{"formula": "NbRu₅", "sg": "#65", "xc": "MACE-MPA-0 (machine-learned potential)", "lowest zone-center optical phonon frequency (negative if imaginary) [cm^-1]": 85.51}
{"formula": "LiNbO3-type ZnTiO3", "sg": "R3c", "case": "Tm on Zn's site, in the growth that favours it most", "xc": "r2SCAN with HSE06 band edges", "remark": "further charges may be stable", "formation energy at the VBM for charge state +1 [eV]": -2.79}
{"formula": "Na₅ErMo₄O₁₆", "sg": "#88", "xc": "DFT-r2SCAN", "elastic constant C16 [GPa]": -7.5}
{"formula": "MgAl₂Cl₈", "sg": "#15", "xc": "r2SCAN+rVV10 shifted to the HSE06 gap", "refractive index along a* (λ = 589 nm)": 1.68, "real part of the refractive index for E ∥ b at 589 nm": 1.69, "refractive index for 589 nm light polarised parallel to the c-axis": 1.70}
{"formula": "Sc₂SeS₂", "sg": "#71", "xc": "HSE06+D3", "heat of formation [eV atom⁻¹]": -2.12}
{"formula": "FeN(331)", "sg": "#216", "case": "terminated by N over Fe", "xc": "DFT-r2SCAN", "work function φ [eV]": 5.11}
{"formula": "Cd₂GeP₄", "sg": "#62", "case": "neutral germanium-site vacancy (VGe), at the Ge-rich extreme", "xc": "DFT-r2SCAN", "ΔM_tot [μ_B]": 0.0}
{"formula": "W₄Mo₂C₃(010)", "sg": "#8", "case": "18.0 Å thick layer", "xc": "DFT-PBEsol", "DOS within ~0.2 eV of EF [states/eV per atom]": 0.655}
{"formula": "(SiO₂)₀.₅₂₉(Al₂O₃)₀.₂₅₇(Y₂O₃)₀.₂₁₃ glass", "xc": "r2SCAN+rVV10", "remark": "a learned potential made the glass; this method failed its lab check; its conductivities tend to be low", "Allen-Feldman thermal conductivity at 100 K [W m⁻¹ K⁻¹]": 0.434, "Allen-Feldman thermal conductivity at 150 K [W m⁻¹ K⁻¹]": 0.612, "Allen-Feldman thermal conductivity at 200 K [W m⁻¹ K⁻¹]": 0.738, "Allen-Feldman thermal conductivity at 250 K [W m⁻¹ K⁻¹]": 0.828, "Allen-Feldman thermal conductivity at 400 K [W m⁻¹ K⁻¹]": 0.978, "Allen-Feldman thermal conductivity at 500 K [W m⁻¹ K⁻¹]": 1.03}
{"formula": "C13H13NO5", "sg": "Pc", "xc": "DFT-HSE06", "computed direct gap Eg^dir [eV]": 3.69, "computed band gap including spin-orbit coupling [eV]": 3.65}
{"formula": "Na₂ScInS₄", "sg": "#10", "xc": "DFT-r2SCAN", "b-axis hole effective mass [m_e]": 0.40, "hole band mass in a direction inclined at 6° to [100] [m_e]": 3.4, "hole mass 6° off the ab-plane normal [m_e]": 5.7}
{"formula": "ordered In₀.₂₅Ga₀.₇₅N", "sg": "#156", "case": "holes", "xc": "HSE06+SOC", "peak τ-scaled power factor σS²/τ at 300 K [×10¹⁰ W/(m K² s)]": 11, "peak τ-scaled power factor σS²/τ at 600 K [×10¹⁰ W/(m K² s)]": 21, "peak τ-scaled power factor σS²/τ at 900 K [×10¹⁰ W/(m K² s)]": 30}
{"formula": "Nb₆CN₂", "sg": "#149", "xc": "r2SCAN+rVV10", "magnetic moment per atom [μ_B/atom]": 0.00}
{"formula": "GeV₂O₆", "sg": "#2", "case": "600 K", "xc": "r2SCAN+U", "50% quantile of the κL-weighted phonon frequency distribution for a 100 nm grain size [cm^-1]": 132, "90% quantile of the κL-weighted phonon frequency distribution for a 100 nm grain size [cm^-1]": 364}
{"formula": "Tl₂CrO₄", "sg": "#62", "xc": "DFT-r2SCAN", "elastic constant C44 [GPa]": 3.9, "elastic constant C55 [GPa]": 11.6, "elastic constant C66 [GPa]": 9.9}
{"formula": "InBiS₂", "sg": "#11", "xc": "SG4", "computed energy band gap [eV]": 0.00}